Computed values

With r²SCAN, we obtain for Co12Ba2Si7 in P-6 a Ba 5d contribution to N(EF) in states per eV per Ba atom of 0.49, a Co 3d contribution to N(EF) in states per eV per Co atom of 0.78 and a Si 3p contribution to N(EF) in states per eV per Si atom of 0.30.
With r²SCAN, we obtain for PtRhSrGe2 in I-4m2 a Sr 4d contribution to N(EF) in states per eV per Sr atom of 0.42, a Rh 4d contribution to N(EF) in states per eV per Rh atom of 1.21, a Pt 5d contribution to N(EF) in states per eV per Pt atom of 0.59, a Ge 4s contribution to N(EF) in states per eV per Ge atom of 0.034 and a Ge 4p contribution to N(EF) in states per eV per Ge atom of 0.45.
Calculations on Mn2Hf3Si4 in C2/m with r²SCAN yield a Hf 5d contribution to N(EF) in states per eV per Hf atom of 0.60, a Mn 3d contribution to N(EF) in states per eV per Mn atom of 0.89 and a Si 3p contribution to N(EF) in states per eV per Si atom of 0.11.
With r²SCAN, we obtain for PdSrRaO2F2 in I4mm a Ra 6d contribution to N(EF) in states per eV per Ra atom of 0.027, a Sr 4d contribution to N(EF) in states per eV per Sr atom of 0.025, a Pd 4d contribution to N(EF) in states per eV per Pd atom of 0.87, an O 2p contribution to N(EF) in states per eV per O atom of 0.40 and a F 2p contribution to N(EF) in states per eV per F atom of 0.005.
Calculations on Ta3Mo7 in C2/m with r²SCAN yield a Ta 5d contribution to N(EF) in states per eV per Ta atom of 0.29 and a Mo 4d contribution to N(EF) in states per eV per Mo atom of 0.41.
Calculations on Ir3W2Nb in P4/mmm with r²SCAN yield a Nb 4d contribution to N(EF) in states per eV per Nb atom of 0.67, a W 5d contribution to N(EF) in states per eV per W atom of 0.58 and an Ir 5d contribution to N(EF) in states per eV per Ir atom of 0.32.
With r²SCAN, we obtain for Ga2Mg2CaBa in P-3m1 a Ba 5d contribution to N(EF) in states per eV per Ba atom of 0.72, a Ca 3d contribution to N(EF) in states per eV per Ca atom of 0.40, a Ga 4s contribution to N(EF) in states per eV per Ga atom of 0.019 and a Ga 4p contribution to N(EF) in states per eV per Ga atom of 0.83.
Calculations on Cu6Zn3Ga in P21/m with r²SCAN yield a Cu 3d contribution to N(EF) in states per eV per Cu atom of 0.082, a Zn 3d contribution to N(EF) in states per eV per Zn atom of 0.007, a Ga 4s contribution to N(EF) in states per eV per Ga atom of 0.090 and a Ga 4p contribution to N(EF) in states per eV per Ga atom of 0.39.
Calculations on GaPdMg4 in C2/c with r²SCAN yield a Pd 4d contribution to N(EF) in states per eV per Pd atom of 0.099, a Ga 4s contribution to N(EF) in states per eV per Ga atom of 0.054 and a Ga 4p contribution to N(EF) in states per eV per Ga atom of 0.66.
Calculations on Ti3Al5 in Cmmm with r²SCAN yield a Ti 3d contribution to N(EF) in states per eV per Ti atom of 1.05 and an Al 3p contribution to N(EF) in states per eV per Al atom of 0.13.
With r²SCAN, we obtain for SrPdAs in P63/mmc a Sr 4d contribution to N(EF) in states per eV per Sr atom of 0.30, a Pd 4d contribution to N(EF) in states per eV per Pd atom of 0.59, an As 4s contribution to N(EF) in states per eV per As atom of 0.021 and an As 4p contribution to N(EF) in states per eV per As atom of 0.85.
Calculations on Sr2IrCuAl4 in Amm2 with r²SCAN yield a Sr 4d contribution to N(EF) in states per eV per Sr atom of 0.49, an Ir 5d contribution to N(EF) in states per eV per Ir atom of 0.40, a Cu 3d contribution to N(EF) in states per eV per Cu atom of 0.066 and an Al 3p contribution to N(EF) in states per eV per Al atom of 0.42.